crystal & symmetry & method & lowest zone-center optical phonon frequency (negative if imaginary) [cm^-1] \\
\hline
cubic LaYInAl & F$\bar{4}$3m, cubic & r2SCAN & 123.7 \\